First-principles data

r²SCAN+U run on NiBiAc₂O₆ (C2/m) finished: electrons per atom (filled shells, Ac 6d) = 1.1, band centre from the Fermi level (filled shells, Ac 6d) = -3.77 eV, electrons per atom (filled shells, Ac 5f) = 0.4, band centre from the Fermi level (filled shells, Ac 5f) = -3.52 eV, electrons per atom (filled shells, O 2p) = 4.9, band centre from the Fermi level (filled shells, O 2p) = -3.29 eV
r²SCAN+rVV10 run on a-B-Si-Al-O-N (cation ratio B:Si:Al = 64:19:17, N/(N+O) = 0.05) (remark: a learned potential made the glass) finished: harmonic heat capacity (100 K) = 0.308 J/(g K), harmonic heat capacity (150 K) = 0.465 J/(g K), harmonic heat capacity (200 K) = 0.605 J/(g K), harmonic heat capacity (250 K) = 0.728 J/(g K), harmonic heat capacity (300 K) = 0.835 J/(g K), harmonic heat capacity (400 K) = 1.01 J/(g K)
r2SCAN run on Au3SnP7 (P21/m) finished: formation energy = -0.14 eV/atom
r2SCAN run on ordered In₀.₂Al₀.₈P₀.₈Sb₀.₂ (R3m) finished: volume = 23.2 Å³/atom
r2SCAN run on Sn₃InAg₄La₂ (P4̄m2) finished: shear modulus = 27.5 GPa, Young's modulus = 73.3 GPa, Poisson ratio = 0.33, density = 8.01 g/cm³, hydrostatic bulk modulus = 72.7 GPa, universal anisotropy index = 0.32
LDA run on Bi2Te3 (R3m), sheet, 2 layers (remark: doubtful) finished: surface ionization energy = 5.17 eV; vs measured: Bi2Te3 (R-3m): surface ionisation energy 5.3 eV (photoemission threshold)
r²SCAN+U run on Ba2TaMoO6 (Fm-3m), (110) surface, ending in 2 O over Ba2TaMoO2, from the bulk band edges finished: surface ionization energy = 4.82 eV
r²SCAN shifted to the HSE06 gap run on VInZn₂O₆ (C2/c) finished: onset of direct absorption at 1 per μm = 4.13 eV, calculated onset above band gap = 0.08 eV, onset of direct absorption at 10 per μm = 4.43 eV, direct absorption at 589 nm = 0.00 per μm, efficiency of an ideal solar cell 0.5 μm thick by direct absorption = 0.0 %
HSE06 run on Ti₅Li₄O₁₂ (Imma) finished: net magnetic moment = 0.00 μB/atom
r2SCAN run on GaTaTi₂C₂ (P6₃/mmc) finished: reflectance (450 nm) = 46 %, reflectance (550 nm) = 51 %, reflectance (633 nm) = 53 %, reflectance (650 nm) = 54 %
HSE06 with spin–orbit coupling run on C6H4N10S2Zn (C2/c), electrons finished: Seebeck coefficient at 600 K (doping 1e+18 per cm³) = -686 μV/K, Seebeck coefficient at 600 K (doping 1e+19 per cm³) = -488 μV/K, Seebeck coefficient at 600 K (doping 1e+20 per cm³) = -291 μV/K, Seebeck coefficient at 600 K (doping 1e+21 per cm³) = -103 μV/K
r²SCAN+rVV10 shifted to the HSE06 gap run on ordered Cs₁.₅K₀.₅HgCl₄ (P3̄m1) finished: onset of direct absorption at 1 per μm = 4.48 eV, calculated onset above band gap = 0.01 eV, onset of direct absorption at 10 per μm = 4.93 eV, direct absorption at 589 nm = 0.00 per μm, efficiency of an ideal solar cell 0.5 μm thick by direct absorption = 0.0 %
r2SCAN run on Pr3NS3 (Pnma), (101) surface, ending in half a plane of S over half a plane of S and Pr finished: outer atoms move out from slab middle (S) = 0.04 Å
HSE06 run on La₂Se₂S(100) slab (Cmc2₁), La₂Se₂S termination above La₂Se₂S, from the bulk band edges finished: surface electron affinity = 2.86 eV
HSE06 run on Sr6SeS5 (C2/m), interstitial H finished: transition level above valence band (+1/-1) = 2.13 eV, transition level below conduction band (+1/-1) = 1.23 eV
r2SCAN run on PtPdNi₄ (Pmmm) finished: absorption of a small sphere in water (400 to 700 nm) = 14 μm²/μm³, absorption of a small sphere in water (700 to 1350 nm) = 3.1 μm²/μm³
PBEsol run on ordered Na₀.₅Li₁.₅Se (P4̄m2) finished: lowest optical phonon at the zone centre (negative if imaginary) = 96.37 cm⁻¹, mean electronic relative permittivity = 4.275, long-wavelength refractive index (mean over directions) = 2.068, birefringence (extraordinary less ordinary index) = -0.002
r²SCAN+rVV10 run on HoRbGeS₃ (P2₁/m) finished: mean electron effective mass = 0.51 m_e
HSE06+D3 run on IBr₃ (P1̄), under 3 GPa pressure (remark: without LO-TO splitting) finished: highest zone-center phonon frequency = 247 cm-1
HSE06 run on Tc₃Ca₂O₈ (C2/m) finished: calculated band gap = 3.11 eV
r²SCAN+U run on MnMgAsO₆ (P3̄1c), 300 K (remark: metallic, and in good metals electrons carry most of the heat; the lattice part leaves out scattering by electrons, so may be too high) finished: lattice thermal conductivity (a) = 10 W/(m K), lattice thermal conductivity (b) = 10 W/(m K), lattice thermal conductivity (c) = 4.7 W/(m K)
r²SCAN+rVV10 run on DyHCl₂ (P6₃/mmc) finished: mean electron effective mass = 1.30 m_e
MACE-MPA-0 (machine-learned potential) run on RhIrMn₃Se₈ (Cm) (remark: not the ground state) finished: volume = 22.4 Å³/atom
r2SCAN run on InAuNiY (F4̄3m) finished: plasma frequency = 5.68 eV, rms Fermi velocity = 6.41 ×10⁵ m/s, resistivity times mean free path = 10.2 ×10⁻¹⁶ Ω m²